With r²SCAN, we obtain for CaPd2PtB (P4/mmm) a n(Pd 4d) per atom summed over filled states of 9.4, an occupied Pd 4d band center relative to the Fermi level of -3.38 eV, a n(Pt 5d) per atom summed over filled states of 9.0, an occupied Pt 5d band center relative to the Fermi level of -3.79 eV, a n(B 2p) per atom summed over filled states of 2.6 and an occupied B 2p band center relative to the Fermi level of -4.73 eV.

With r²SCAN, we obtain for LuAgS<sub>2</sub> (I4<sub>1</sub>/amd) a n(Ag 4d) per atom summed over filled states of 9.9, a barycentre of the filled part of the Ag 4d band referenced to the valence band edge E<sub>v</sub> of -3.85 eV, a n(Lu 5d) per atom summed over filled states of 1.9, a n(Lu 4f) per atom summed over filled states of 14, a barycentre of the filled part of the Lu 4f band referenced to the valence band edge E<sub>v</sub> of -5.40 eV and a n(S 3p) per atom summed over filled states of 4.8.

Calculations on Sr<sub>2</sub>AgAu<sub>3</sub>Zn<sub>4</sub> (P-4m2) with r²SCAN yield a n(Ag 4d) per atom summed over filled states of 9.9, an occupied Ag 4d band center relative to the Fermi level of -5.16 eV, a n(Au 5d) per atom summed over filled states of 9.8, an occupied Au 5d band center relative to the Fermi level of -4.86 eV, a n(Zn 3d) per atom summed over filled states of 10 and an occupied Zn 3d band center relative to the Fermi level of -7.54 eV.

With r²SCAN, we obtain for NbSiP (I4/mmm) a n(Nb 4d) per atom summed over filled states of 4.5, an occupied Nb 4d band center relative to the Fermi level of -3.23 eV, a n(Si 3p) per atom summed over filled states of 2.7, an occupied Si 3p band center relative to the Fermi level of -4.89 eV, a n(P 3p) per atom summed over filled states of 3.5 and an occupied P 3p band center relative to the Fermi level of -4.41 eV.